## RuGa2(010) slab (Fddd), outermost layer Ga, subsurface Ru
r²SCAN results
E_vac − EF: 4.98 eV

## Pt2Al3, film with its surfaces parallel to the (11-20) planes, approximately 8 Å thick
HSE results
E_vac − EF: 4.88 eV

## HfRuSi(11-21) slab (P-62m), outermost layer RuSi, subsurface Hf
r²SCAN results
E_vac − EF: 4.58 eV

## MnB4(011) slab (Immm), outermost layer B, subsurface Mn
r²SCAN results
E_vac − EF: 4.89 eV

## Cu7Ag(110) slab (Fm-3m)
r²SCAN results
E_vac − EF: 4.48 eV

## Co5Pt4(105) slab (I4/mmm)
r²SCAN results
E_vac − EF: 4.87 eV

## CeFe2Al10(001) slab (Cmcm), outermost layer Al, subsurface Al and Fe2Al2
r²SCAN results
E_vac − EF: 4.19 eV

## HfPdAgAl(110) slab (F-43m), 13.6 Å thick
MS-PBEl results
E_vac − EF: 4.16 eV

## Sc4ZrAg5 (P4/mmm), (110) surface, 4.7 Å film
HSE results
E_vac − EF: 3.67 eV

## Sc4BS3(010) slab (Cmmm), outermost layer Sc2BS, subsurface Sc
r²SCAN results
E_vac − EF: 3.61 eV

## Hf3Ta2Si3 (P63/mcm), (10-12) surface
r²SCAN results
E_vac − EF: 4.13 eV

## NbTi2Mo2S10 (Cm), nanosheet, layer number N = 1
DFT-LDA results
E_vac − EF: 6.37 eV